DFT results

Formula  Space group  Method  Result
Hf3Ta3N  Fd-3m  DFT-r2SCAN  unsigned quadrupole coupling constant (QCC) of N 0.269 MHz; N NQR frequency ν_NQR (highest line) 0.202 MHz
Zr2ZnB2  Cmmm  DFT-r2SCAN  unsigned quadrupole coupling constant (QCC) of Zn 6.63 MHz; Zn NQR frequency ν_NQR (highest line) 1.99 MHz; Vzz at the B nucleus 0.47 ×10²¹ V/m²; electric field gradient asymmetry η at the boron nucleus 0.42; unsigned quadrupole coupling constant (QCC) of B 0.459 MHz; B NQR frequency ν_NQR (highest line) 0.236 MHz
Tl2SrMgCl6  R-3  r2SCAN+rVV10  unsigned quadrupole coupling constant (QCC) of Cl 8.00 MHz; Cl NQR frequency ν_NQR (highest line) 4.01 MHz
K2AgAlAs2  Ibam  r2SCAN+rVV10  unsigned quadrupole coupling constant (QCC) of As 11.3 MHz; As NQR frequency ν_NQR (highest line) 5.64 MHz
BaCo2(PO4)2·H2O  C2  r2SCAN+U  unsigned quadrupole coupling constant (QCC) of Co 81.8 MHz; Co NQR frequency ν_NQR (highest line) 17.4 MHz; Vzz at the H nucleus 3.86 ×10²¹ V/m²; electric field gradient asymmetry η at the hydrogen nucleus 0.07; unsigned quadrupole coupling constant (QCC) of H 0.267 MHz; H NQR frequency ν_NQR (highest line) 0.205 MHz
GeTaTe4  Cmc21  r2SCAN+rVV10  unsigned quadrupole coupling constant (QCC) of Ta 664 MHz; Ta NQR frequency ν_NQR (highest line) 142 MHz
Hf2ZnN  Cmcm  DFT-r2SCAN  unsigned quadrupole coupling constant (QCC) of N 0.813 MHz; N NQR frequency ν_NQR (highest line) 0.652 MHz
Li4GeTcO6  C2  DFT-r2SCAN  unsigned quadrupole coupling constant (QCC) of Tc 10.1 MHz; Tc NQR frequency ν_NQR (highest line) 1.69 MHz
Cs2MgMnH6  P-3m1  DFT-r2SCAN  unsigned quadrupole coupling constant (QCC) of Mg 20.6 MHz; Mg NQR frequency ν_NQR (highest line) 6.16 MHz; Vzz at the Mn nucleus -7.19 ×10²¹ V/m²; electric field gradient asymmetry η at the manganese nucleus 0.42; unsigned quadrupole coupling constant (QCC) of Mn 57.4 MHz; Mn NQR frequency ν_NQR (highest line) 16.7 MHz
delafossite NdCuO2  -  DFT-r2SCAN  unsigned quadrupole coupling constant (QCC) of O 3.02 MHz; O NQR frequency ν_NQR (highest line) 0.907 MHz
ordered BaMg0.5Zn0.5Bi2  I-4m2  r2SCAN+rVV10  unsigned quadrupole coupling constant (QCC) of Mg 1.72 MHz; Mg NQR frequency ν_NQR (highest line) 0.516 MHz; Vzz at the Zn nucleus 0.00 ×10²¹ V/m²
ThZnAsN  R-3m  DFT-r2SCAN  unsigned quadrupole coupling constant (QCC) of Zn 7.88 MHz; Zn NQR frequency ν_NQR (highest line) 2.36 MHz; Vzz at the As nucleus 1.12 ×10²¹ V/m²; electric field gradient asymmetry η at the arsenic nucleus 0.00; unsigned quadrupole coupling constant (QCC) of As 8.46 MHz; As NQR frequency ν_NQR (highest line) 4.23 MHz